Computed values

Q: What does r²SCAN with HSE06 band edges give for V on Al's site in wurtzite AlAs (P63mc) (in the growth that favours it most)?
A: The formation energy with Fermi level in mid gap is 1.29 eV.

Task: estimate the r²SCAN with HSE06 band edges result for a Ni vacancy defect in strontium nickel fluoride (SrNiF<sub>6</sub>) (R-3m) (growth conditions most conducive to defect formation) (remark: further charges may be stable).
Answer: formation energy with Fermi level in mid gap 6.20 eV

Q: What does r²SCAN with HSE06 band edges give for a Li dopant on a Zn site in strontium zinc palladium oxide (Sr<sub>3</sub>ZnPdO<sub>6</sub>) (R-3c) (growth conditions most conducive to defect formation) (remark: further charges may be stable)?
A: The formation energy with Fermi level in mid gap is -0.29 eV.

Q: What does r²SCAN with HSE06 band edges give for V on Mg's site in MgGa2SiN4 (I-42m) (in the growth that favours it most)?
A: The formation energy with Fermi level in mid gap is 0.77 eV.

Task: estimate the r²SCAN with HSE06 band edges result for a Si dopant on a Ga site in wurtzite GaAs (P6<sub>3</sub>mc) (growth conditions most conducive to defect formation).
Answer: formation energy with Fermi level in mid gap 0.49 eV

Task: estimate the r²SCAN with HSE06 band edges result for V on Ga's site in CuAu-ordered GaAlN2 (P-4m2) (in the growth that favours it most).
Answer: formation energy with Fermi level in mid gap 1.33 eV

Q: What does r²SCAN with HSE06 band edges give for an Al dopant on a Hf site in rubidium lithium hafnium sulfide (RbLiHfS<sub>3</sub>) (Cmcm) (growth conditions most conducive to defect formation)?
A: The formation energy with Fermi level in mid gap is 1.39 eV.

Q: What does r²SCAN with HSE06 band edges give for Be on B's site in LiBO2 (I-42d) (in the growth that favours it most)?
A: The formation energy with Fermi level in mid gap is -1.05 eV.

Q: What does r²SCAN with HSE06 band edges give for As on Sn's site in half-Heusler HfNiSn (F-43m) (in the growth that favours it most) (remark: further charges may be stable)?
A: The formation energy with Fermi level in mid gap is 0.07 eV.

Q: What does r²SCAN with HSE06 band edges give for Si on S's site in Ca2SiS4 (Pnma) (site 8d at 0.17 0.54 0.27, in the growth that favours it most) (remark: further charges may be stable)?
A: The formation energy with Fermi level in mid gap is 3.62 eV.

Q: What does r²SCAN+rVV10 with HSE06 band edges give for the S self-interstitial in bismuth indium sulfide (BiInS<sub>3</sub>) (P2<sub>1</sub>/m) (growth conditions most conducive to defect formation) (remark: further charges may be stable)?
A: The formation energy with Fermi level in mid gap is 0.99 eV.

Q: What does r²SCAN with HSE06 band edges give for a Tb dopant on a Cu site in Ga<sub>3</sub>CuAs<sub>2</sub>Se<sub>2</sub> (P-4m2) (growth conditions most conducive to defect formation) (remark: further charges may be stable)?
A: The formation energy with Fermi level in mid gap is 2.22 eV.

Task: estimate the r²SCAN+rVV10 with HSE06 band edges result for a Ge dopant on a P site in cubic InP (F-43m) (growth conditions most conducive to defect formation) (remark: further charges may be stable).
Answer: formation energy with Fermi level in mid gap 0.83 eV

Q: What does r²SCAN with HSE06 band edges give for the O self-interstitial in Ga<sub>5</sub>Lu<sub>3</sub>O<sub>12</sub> garnet (growth conditions most conducive to defect formation)?
A: The formation energy with Fermi level in mid gap is 3.23 eV.

Q: What does r²SCAN with HSE06 band edges give for a S vacancy defect in Ta<sub>3</sub>La<sub>2</sub>O<sub>8</sub>S<sub>2</sub> (Pnnm) (at (0.02, 0.13, 0), Wyckoff 4g, synthesis conditions most conducive to this defect) (remark: further charges may be stable)?
A: The formation energy with Fermi level in mid gap is 1.75 eV.

Q: What does r²SCAN+rVV10 with HSE06 band edges give for an O dopant on an As site in Ca<sub>6</sub>Sb<sub>2</sub>AsP (P2<sub>1</sub>/c) (growth conditions most conducive to defect formation) (remark: further charges may be stable)?
A: The formation energy with Fermi level in mid gap is 1.41 eV.

Q: What does r²SCAN with HSE06 band edges give for C on P's site in RuSi4P4 (P1) (site 1a at 0.77 0.64 0.56, in the growth that favours it most)?
A: The formation energy with Fermi level in mid gap is 1.35 eV.

Q: What does r²SCAN with HSE06 band edges give for the O self-interstitial in MgSe<sub>2</sub>O<sub>5</sub> (Pbcn) (growth conditions most conducive to defect formation) (remark: further charges may be stable)?
A: The formation energy with Fermi level in mid gap is 2.53 eV.

Q: What does r²SCAN with HSE06 band edges give for an O vacancy defect in Zn<sub>2</sub>SrBaO<sub>2</sub>Se<sub>2</sub> (P3m1) (Wyckoff position 1c at (2/3, 1/3, 0.45), chemical potential limit giving the lowest defect formation energy) (remark: further charges may be stable)?
A: The formation energy with Fermi level in mid gap is 1.28 eV.

Task: estimate the r²SCAN with HSE06 band edges result for an O vacancy defect in columbite TiO<sub>2</sub> (growth conditions most conducive to defect formation) (remark: further charges may be stable).
Answer: formation energy with Fermi level in mid gap -1.01 eV

Q: What does r²SCAN+rVV10 with HSE06 band edges give for interstitial Sb in Ga3AlSb4 (P-43m) (in the growth that favours it most)?
A: The formation energy with Fermi level in mid gap is 3.35 eV.

Q: What does r²SCAN with HSE06 band edges give for Ca on Li's site in Li2CN2 (I4/mmm) (in the growth that favours it most)?
A: The formation energy with Fermi level in mid gap is 1.15 eV.

Task: estimate the r²SCAN with HSE06 band edges result for the K self-interstitial in KGeH<sub>3</sub> (P2<sub>1</sub>/m) (host decomposition products as atomic reservoirs).
Answer: formation energy with Fermi level in mid gap 0.96 eV

Q: What does r²SCAN with HSE06 band edges give for H at an interstitial site in rutile HfO<sub>2</sub> (P4<sub>2</sub>/mnm) (growth conditions most conducive to defect formation)?
A: The formation energy with Fermi level in mid gap is 1.00 eV.

Q: What does r²SCAN with HSE06 band edges give for a Si dopant on a B site in calcium magnesium boride (CaMgB<sub>14</sub>) (Imma) (Wyckoff position 8h (0, 0.14, 0.38), at the chemical potential limit most favourable to the defect)?
A: The formation energy with Fermi level in mid gap is 2.07 eV.

Task: estimate the r²SCAN with HSE06 band edges result for a N dopant on an O site in Ag<sub>3</sub>BO<sub>3</sub> (R-3c) (host decomposition products as atomic reservoirs).
Answer: formation energy with Fermi level in mid gap 4.36 eV

Task: estimate the r²SCAN+rVV10 with HSE06 band edges result for C on As's site in MgBeSn2As4 (I-4) (in the growth that favours it most).
Answer: formation energy with Fermi level in mid gap 2.42 eV

Q: What does r²SCAN with HSE06 band edges give for a S dopant on an O site in In<sub>3</sub>PO<sub>4</sub> (P6<sub>3</sub>) (2b site at fractional coordinates 1/3, 2/3, 0.19, optimal growth conditions for forming this defect) (remark: further charges may be stable)?
A: The formation energy with Fermi level in mid gap is 1.16 eV.

Task: estimate the r²SCAN with HSE06 band edges result for H at an interstitial site in hafnium zirconium oxide (Hf<sub>7</sub>ZrO<sub>16</sub>) (P1) (growth conditions most conducive to defect formation).
Answer: formation energy with Fermi level in mid gap 1.17 eV

Task: estimate the r²SCAN with HSE06 band edges result for Cu vacancy in Cu4CdZnSn2S8 (P-42m) (in the growth that favours it most).
Answer: formation energy with Fermi level in mid gap 0.58 eV

Q: What does r²SCAN with HSE06 band edges give for a Sn dopant on an In site in indium titanium oxide (In<sub>2</sub>Ti<sub>2</sub>O<sub>7</sub>) (C2/m) (growth conditions most conducive to defect formation) (remark: further charges may be stable)?
A: The formation energy with Fermi level in mid gap is -0.65 eV.

Task: estimate the r²SCAN+rVV10 with HSE06 band edges result for a N dopant on a Te site in silver zinc indium telluride (AgZn<sub>2</sub>InTe<sub>4</sub>) (I-42m) (growth conditions most conducive to defect formation).
Answer: formation energy with Fermi level in mid gap 2.74 eV